compound & symmetry & case & theory & remark & result \\
\hline
Cu4ZrS4 & I-42m & - & r2SCAN & - & energy above the convex hull 59 meV/atom; cohesive energy E$_{c}$ 4.38 eV atom⁻¹; volumetric mass density 4.76 g/cm³ \\
tetragonal Cd$_{2}$OSe & I$\bar{4}$2d & Se$_{\mathrm{i}}$ defect, at the chemical potential limit most favorable to the defect & r²SCAN with HSE06 band edges & further charges may be stable & E$_{f}$(q = +1, E$_{F}$ = E$_{VBM}$) 1.30 eV; E$_{f}$(q = 0, E$_{F}$ = E$_{VBM}$) 1.95 eV \\
Ba2InTaO6 & Fm-3m & - & Boltzmann equation in the hybrid HSE06 & - & relative weight of the Wigner coherence term in κ$_{lat}$ at room temperature (BTE with the HSE06 hybrid functional) 6.91 %; HSE06 Boltzmann-transport lattice thermal conductivity anisotropy (highest/lowest direction) at room temperature 1.00; LTC in the most thermally resistive direction at room temperature from the phonon Boltzmann equation at the HSE06 level 5.56 W m⁻¹ K⁻¹; mean relative phonon linewidth at room temperature (BTE, HSE06) 2.32 %; κ$_{l}$,avg (HSE06, T = 300 K) 5.56 W m⁻¹ K⁻¹ \\
tetragonal Th$_{2}$N$_{2}$Te & I4/mmm & holes in the valence band & HSE06+SOC & - & thermopower S with 1e+18 carriers/cm³ at 600 K 493 μV K⁻¹; thermopower S with 1e+19 carriers/cm³ at 600 K 301 μV K⁻¹; thermopower S with 1e+20 carriers/cm³ at 600 K 154 μV K⁻¹; thermopower S with 1e+21 carriers/cm³ at 600 K 75 μV K⁻¹ \\